With r2SCAN+rVV10, we obtain for C10H12CdN10O12 (No. 2) an energy above hull of 288 meV/atom, a cohesive energy of 4.69 eV/atom and a density of 2.27 g/cm³.
With r2SCAN+rVV10, we obtain for LiYI4 (C2/m) an energy above hull of 10 meV/atom, a cohesive energy of 3.49 eV/atom, a density of 4.54 g/cm³ and a formation energy with spin-orbit coupling of -1.510 eV/atom.
Calculations on CsNdTe2 (No. 166) with r2SCAN+rVV10 (remark: 4f levels left out) yield an energy above hull of 0.0 meV/atom, a density of 5.38 g/cm³ and a formation energy with spin-orbit coupling of -1.673 eV/atom.
With r2SCAN+rVV10, we obtain for K2TiTeSe2 (No. 63) an energy above hull of 0.0 meV/atom, a cohesive energy of 3.79 eV/atom, a density of 3.70 g/cm³ and a formation energy with spin-orbit coupling of -1.343 eV/atom.
Calculations on CsFe2As2 (No. 139) with r²SCAN yield an energy above hull of 0.0 meV/atom, a cohesive energy of 3.56 eV/atom and a density of 5.39 g/cm³.
With r²SCAN, we obtain for Cs3RhH6 (No. 225) an energy above hull of 0.0 meV/atom, a cohesive energy of 2.54 eV/atom and a density of 4.46 g/cm³.
With r2SCAN+rVV10, we obtain for C7H9LiO9S (P-1) an energy above hull of 120 meV/atom, a cohesive energy of 4.78 eV/atom and a density of 1.80 g/cm³.
Calculations on MnVO3 (No. 63) with r2SCAN+U yield an energy above hull of 8 meV/atom and a density of 3.45 g/cm³.
Calculations on YCoTeO6 (P-31c) with r2SCAN+U yield an energy above hull of 0.0 meV/atom, a density of 5.79 g/cm³ and a formation energy with spin-orbit coupling of -2.070 eV/atom.
In experiments on Sr3(PO4)2 (trigonal, R-3m), the density is 4.53 g/cm³. With r²SCAN, we obtain for Sr3(PO4)2 (P21/c) an energy above hull of 99 meV/atom, a cohesive energy of 5.75 eV/atom and a density of 3.30 g/cm³.
Calculations on FrYPo2 (No. 194) with r2SCAN+rVV10 yield an energy above hull of 0.0 meV/atom, a density of 7.17 g/cm³ and a formation energy with spin-orbit coupling of -1.265 eV/atom.
With r²SCAN, we obtain for LaEuGe2O7 (C2) an energy above hull of 33 meV/atom, a cohesive energy of 5.70 eV/atom and a density of 5.46 g/cm³.
Calculations on Na2Mg(SO4)2·16H2O (No. 2) with r2SCAN+rVV10 yield an energy above hull of 3 meV/atom, a cohesive energy of 3.80 eV/atom and a density of 1.68 g/cm³.
Calculations on Ca2NAt (No. 166) with r²SCAN yield an energy above hull of 0.0 meV/atom, a density of 5.29 g/cm³ and a formation energy with spin-orbit coupling of -1.167 eV/atom.
With r2SCAN+U, we obtain for BaCaVF6 (No. 163) an energy above hull of 70 meV/atom and a density of 3.64 g/cm³.
Calculations on BaSr2MoN4 (No. 31) with r²SCAN yield an energy above hull of 80 meV/atom, a cohesive energy of 4.85 eV/atom and a density of 4.76 g/cm³.
Calculations on Na2YbP2O7 (No. 2) with r²SCAN yield an energy above hull of 56 meV/atom, a cohesive energy of 5.21 eV/atom, a density of 4.09 g/cm³ and a formation energy with spin-orbit coupling of -2.634 eV/atom.
With r²SCAN, we obtain for Pb(SH)2 (No. 6) an energy above hull of 45 meV/atom, a cohesive energy of 3.00 eV/atom, a density of 4.28 g/cm³ and a formation energy with spin-orbit coupling of -0.280 eV/atom.
With r2SCAN+U, we obtain for Fe3Pu(BO3)4 (No. 5) an energy above hull of 20 meV/atom and a density of 5.27 g/cm³.
Calculations on Sr2BeZrS5 (No. 36) with r²SCAN yield an energy above hull of 40 meV/atom, a cohesive energy of 5.04 eV/atom and a density of 3.62 g/cm³.
Calculations on SrZn(SeO4)2 (No. 148) with r²SCAN yield an energy above hull of 51 meV/atom, a cohesive energy of 3.98 eV/atom and a density of 4.74 g/cm³.
Calculations on RbKPuO4 (No. 63) with r2SCAN+U yield an energy above hull of 0.0 meV/atom and a density of 5.68 g/cm³.
Measurements on BiOF (zavaritskite, P4/nmm) find a density of 9 g/cm³ (measured specific gravity). Calculations on bismuth oxyfluoride (No. 14) with r²SCAN yield an energy above hull of 30 meV/atom, a cohesive energy of 3.92 eV/atom, a density of 8.05 g/cm³ and a formation energy with spin-orbit coupling of -1.752 eV/atom.
With r²SCAN, we obtain for Cs4Pb9 (No. 14) an energy above hull of 0.0 meV/atom, a cohesive energy of 2.49 eV/atom, a density of 6.46 g/cm³ and a formation energy with spin-orbit coupling of -0.368 eV/atom.